Simulation summary

trigonal OsCa2O6 (P-3) was studied in DFT (LDA) (remark: doubtful), where its directionally averaged hole effective mass (harmonic mean) equals 1.976 m_e.
Within SCAN, monoclinic CdZnBe2Se4 (Pc) (remark: doubtful: it includes the strain energy of another functional's geometry) is found to have a ΔHf of -0.81 eV atom⁻¹.
Within r²SCAN+rVV10 shifted to the HSE06 gap, rhombohedral Rb4CsI5 (R-3m) is found to have an E_onset (direct absorption, α = 1/μm) of 4.94 eV, a calculated blueshift of the absorption onset from the bandgap of 0.02 eV, an E_onset (direct absorption, α = 10/μm) of 5.62 eV, a direct absorption coefficient at 589 nm of 0.00 per μm and a theoretical maximum power conversion efficiency of a 0.5 μm thick solar cell from direct absorption of 0.0 %.
hexagonal BiSF (P6_3/mmc) was studied in r²SCAN + SOC, where its spin-splitting energy ΔE (VB) equals 0.00 meV, its spin-splitting coefficient αVB equals 0.00 eV Å, its magnitude of the conduction-band spin splitting equals 0.00 meV and its k-linear conduction-band spin-splitting coefficient equals 0.00 eV Å.
Ag5GaBr8 (I-4m2) was studied in r²SCAN+rVV10, where its conduction-band density-of-states effective mass equals 0.41 m_e, its effective density of states in the conduction band at room temperature equals 6.6e+18 cm⁻³, its energy separation to the next conduction band equals 0.60 eV, its effective mass of a hole (m*h) equals 2.0 m_e, its density-of-states mass md* for holes equals 5.9 m_e and its effective density of states for holes at room temperature equals 3.6e+20 cm⁻³.
tetragonal RhPt2Sb (P4/mmm) was studied in DFT-r2SCAN, where its ΔHf equals -0.22 eV atom⁻¹.
Within DFT-r2SCAN, orthorhombic Au10LaCa (Pmmm) is found to have a principal EFG component Vzz at the Ca site of 2.94 ×10²¹ V/m², a quadrupole asymmetry parameter for calcium of 0.06, a magnitude of e²qQ/h at the Ca site of 2.90 MHz, a highest NQR transition frequency for Ca of 0.621 MHz, a principal EFG component Vzz at the La site of 10.9 ×10²¹ V/m² and a quadrupole asymmetry parameter for lanthanum of 0.11.
Within r²SCAN+rVV10, triclinic SrH4P2O6 (P-1) is found to have an average on-site IFC (Sr) of 123 N/m, an average on-site IFC (H) of 189 N/m, an average on-site IFC (P) of 992 N/m and an average on-site IFC (O) of 387 N/m.
Within DFT-r2SCAN, orthorhombic ZnCo2Hf2 (Immm) is found to have a cell volume per atom of 15.2 A^3/atom.
cubic Be3Cd4Si3O12Te (P-43n) was studied in DFT-r2SCAN, where its energy above the convex hull equals 0.0 meV atom⁻¹, its E_coh equals 5.27 eV atom⁻¹, its volumetric mass density equals 4.61 g/cc and its energy of formation including the spin-orbit interaction equals -2.395 eV atom⁻¹.
trigonal RhHgKCl6 (P-31c) was studied in r²SCAN+rVV10, where its principal EFG component Vzz at the K site equals -0.82 ×10²¹ V/m², its quadrupole asymmetry parameter for potassium equals 0.00, its magnitude of e²qQ/h at the K site equals 1.19 MHz, its highest NQR transition frequency for K equals 0.596 MHz, its principal EFG component Vzz at the Rh site equals 0.36 ×10²¹ V/m² and its quadrupole asymmetry parameter for rhodium equals 0.00.
The (111) surface plane of C15 W2Zr (a half layer of W termination above Zr) was studied in DFT-r2SCAN, where its outward shift δz of outer W atoms with respect to mid-slab equals -0.26 angstrom.